{"compound": "trigonal thallium rhodium chromium oxide TlRhCrO₆", "space_group": "#149", "method": "SOGGA", "cell volume (9 atoms) [Å³]": 102.9}
{"compound": "trigonal strontium zinc antimonide SrZn₂Sb₂", "space_group": "#164", "method": "optB88-vdW", "volume of the unit cell (Z = 1) [Å³]": 141.5}
{"compound": "cubic cesium lithium bismuth bromide Cs₂LiBiBr₆", "space_group": "#225", "method": "PBE0", "unit cell volume (Z = 4) [Å³]": 1418}
{"compound": "tetragonal BaCa₂PSb", "space_group": "#99", "method": "LAK", "unit-cell volume [Å³]": 195.7, "number of atoms in the cell": 5}
{"compound": "tetragonal MgZn₃P₂S", "space_group": "#123", "method": "r2SCAN", "cell volume V (7 atoms) [Å³]": 130.5}
{"compound": "tetragonal Ti-Ta-Co compound TiTaCo₂", "space_group": "#123", "method": "r2SCAN", "unit cell volume (4 atoms) [Å³]": 55.64}
{"compound": "tetragonal Cs₂Ba₂AsSb", "space_group": "#99", "method": "PBEsol", "cell volume [Å³]": 280.6, "number of formula units Z": 1, "volume per atom [Å³]": 46.77}
{"compound": "LaPb", "space_group": "Pm-3m", "method": "WC", "unit cell volume [Å³]": 62.16, "number of formula units Z": 1}
{"compound": "WMoN2", "space_group": "P-6m2", "method": "PBE", "unit-cell volume (4 atoms) [Å³]": 41.16}
{"compound": "21R-silicon carbide", "method": "LDA", "unit cell volume (hexagonal axes) [Å³]": 430.8, "number of formula units Z": 21}
{"compound": "rhombohedral Hf-Mn-Al compound Hf₂MnAl₃", "space_group": "#166", "method": "r2SCAN", "unit cell volume (hexagonal axes) [Å³]": 304.7, "number of atoms in the cell": 18}
{"compound": "monoclinic CoPtGeSi", "space_group": "#4", "method": "MACE-MPA-0 (machine-learned potential)", "cell volume V [Å³]": 112.3, "number of formula units Z": 2}
{"compound": "monoclinic scandium indium oxide ScInO₃", "space_group": "#10", "method": "MACE-MPA-0 (machine-learned potential)", "volume of the unit cell [Å³]": 208.4, "number of atoms in the cell": 10, "volume per atom [Å³]": 20.84}
{"compound": "tetragonal lanthanum (La)", "space_group": "#139", "method": "LDA", "conventional cell volume (2 atoms) [Å³]": 64.15, "volume per atom [Å³]": 32.08}
{"compound": "tetragonal Ti-Fe-Co compound TiFeCo₂", "space_group": "#123", "method": "r2SCAN", "cell volume [Å³]": 49.24, "number of formula units Z": 1}
{"compound": "cubic Hg₂TeI₂", "space_group": "#198", "method": "r2SCAN+rVV10", "unit cell volume (40 atoms) [Å³]": 1570}
{"compound": "orthorhombic krypton dichloride (KrCl₂)", "space_group": "#72", "method": "r2SCAN+D3", "cell volume V (12 atoms) [Å³]": 439.9, "volume per atom [Å³]": 36.66}
{"compound": "cubic rubidium lithium aluminum hydride Rb₂LiAlH₆", "space_group": "#225", "method": "r2SCAN+rVV10", "unit cell volume [Å³]": 516.0, "number of atoms in the cell": 40}
{"compound": "orthorhombic Nb-Ru-Co compound NbRu₂Co", "space_group": "#25", "method": "SOGGA", "unit cell volume [Å³]": 106.4, "number of formula units Z": 2}
{"compound": "rhombohedral mercury silver arsenide HgAg₄As₂", "space_group": "#166", "method": "PBEsol", "volume of the unit cell (hexagonal axes, Z = 3) [Å³]": 381.8, "volume per atom [Å³]": 18.18}
{"compound": "monoclinic Pb₈Se₃Te₅", "space_group": "#10", "method": "PBEsol", "unit-cell volume [Å³]": 504.4, "number of formula units Z": 1}
{"compound": "PdAu8", "space_group": "I4/mmm", "method": "PBEsol", "cell volume [Å³]": 300.1, "number of formula units Z": 2}
{"compound": "rhombohedral yttrium indium gallium oxide YInGa₂O₆", "space_group": "#146", "method": "PBEsol", "volume of the unit cell (hexagonal axes) [Å³]": 336.7, "number of formula units Z": 3}
{"compound": "Pb2GeTe2Se2", "space_group": "P21/m", "method": "r2SCAN+rVV10", "conventional cell volume [Å³]": 416.9, "number of formula units Z": 2}